{"compound": "amorphous Si0.7La0.25Zr0.05O1.88", "method": "r2SCAN+rVV10", "remark": "a learned potential made the glass", "phonon entropy at 300 K [k_B per atom]": 2.07, "zero-point energy (ZPE) [meV/atom]": 90.6}
{"compound": "ScMnRu2C", "space_group": "#123", "method": "r2SCAN", "E_above_hull [meV/atom]": 15, "cohesive energy [eV atom⁻¹]": 5.82, "density of states at the Fermi energy [per eV per atom]": 0.42, "γ_bare [mJ/(mol K²)]": 4.90, "ρ_calc [g cm⁻³]": 7.92}
{"compound": "CaCo2Si2", "system": "(100) film, about 10 Å thick, with Pd for the outermost Co", "method": "PBEsol+DMFT", "electronic specific-heat coefficient γ [mJ/(mol K²)]": 12.120}
{"compound": "VCrB", "space_group": "Cmcm", "method": "r2SCAN", "E_above_hull [meV/atom]": 81, "cohesive energy [eV atom⁻¹]": 5.31, "density of states at the Fermi energy [per eV per atom]": 0.16, "γ_bare [mJ/(mol K²)]": 1.14, "ρ_calc [g cm⁻³]": 6.17}
{"compound": "Ca2Ir2AlSn3", "space_group": "Cm", "method": "r2SCAN", "E_above_hull [meV/atom]": 91, "cohesive energy [eV atom⁻¹]": 4.64, "density of states at the Fermi energy [per eV per atom]": 0.41, "γ_bare [mJ/(mol K²)]": 7.76, "ρ_calc [g cm⁻³]": 8.15, "formation energy with SOC [eV atom⁻¹]": -0.661}
{"compound": "TaRh6Sn", "space_group": "#123", "method": "r2SCAN", "E_above_hull [meV/atom]": 0.0, "cohesive energy [eV atom⁻¹]": 5.97, "density of states at the Fermi energy [per eV per atom]": 0.52, "γ_bare [mJ/(mol K²)]": 9.84, "ρ_calc [g cm⁻³]": 12.88, "formation energy with SOC [eV atom⁻¹]": -0.485}
{"compound": "Ti2Ga3", "space_group": "#83", "method": "r2SCAN", "E_above_hull [meV/atom]": 0.0, "cohesive energy [eV atom⁻¹]": 4.08, "density of states at the Fermi energy [per eV per atom]": 0.52, "γ_bare [mJ/(mol K²)]": 6.05, "ρ_calc [g cm⁻³]": 6.54}
{"compound": "antiperovskite Y3SnC", "method": "r2SCAN", "lattice vibrational entropy at 50 K [J/(mol K)]": 18.0, "lattice vibrational entropy at 100 K [J/(mol K)]": 58.5, "lattice vibrational entropy at 200 K [J/(mol K)]": 121.5, "lattice vibrational entropy at 298 K [J/(mol K)]": 165.0, "lattice vibrational entropy at 600 K [J/(mol K)]": 247.5, "lattice vibrational entropy at 1000 K [J/(mol K)]": 310.0}
{"compound": "MgTaCoIr", "space_group": "#216", "method": "r2SCAN", "E_above_hull [meV/atom]": 0.0, "cohesive energy [eV atom⁻¹]": 5.83, "density of states at the Fermi energy [per eV per atom]": 0.33, "γ_bare [mJ/(mol K²)]": 3.08, "ρ_calc [g cm⁻³]": 12.85, "formation energy with SOC [eV atom⁻¹]": -0.455}
{"compound": "BaCu2Si2", "space_group": "#139", "method": "r2SCAN", "E_above_hull [meV/atom]": 94, "cohesive energy [eV atom⁻¹]": 4.09, "density of states at the Fermi energy [per eV per atom]": 0.40, "γ_bare [mJ/(mol K²)]": 4.70, "ρ_calc [g cm⁻³]": 5.65}
{"compound": "BaCoAm2S5", "space_group": "#140", "method": "r2SCAN", "E_above_hull [meV/atom]": 25, "cohesive energy [eV atom⁻¹]": 4.67, "density of states at the Fermi energy [per eV per atom]": 0.76, "γ_bare [mJ/(mol K²)]": 16.11, "ρ_calc [g cm⁻³]": 6.90, "formation energy with SOC [eV atom⁻¹]": -1.799}
{"compound": "NbAu2", "space_group": "#191", "system": "at 12 GPa", "method": "PBEsol+DMFT", "electronic specific-heat coefficient γ [mJ/(mol K²)]": 2.256}